Simulation summary

1. GaCd$_2$CuS$_4$ (space group Cm, #8): r²SCAN + spin-orbit coupling (remark: The undoped crystal's own electrons and holes change the coefficient by 10 μV/K or more up to 10¹⁸ per cm³ at 300 K, up to 10¹⁹ at 600 K and up to 10²⁰ at 900 K, and the second set's often at heavier doping and lower temperature too. Those values, of which some even have their sign reversed, hang on the gap, and on giving electrons and holes the same relaxation time. r2SCAN usually makes a gap too narrow. HSE06 gives these bands a gap of 1.13 eV) ratio of electrical conductivity to relaxation time at 300 K without doping 0.012 ×10¹⁸ per Ω m s, ratio of electrical conductivity to relaxation time at 600 K without doping 0.40 ×10¹⁸ per Ω m s, ratio of electrical conductivity to relaxation time at 900 K without doping 1.5 ×10¹⁸ per Ω m s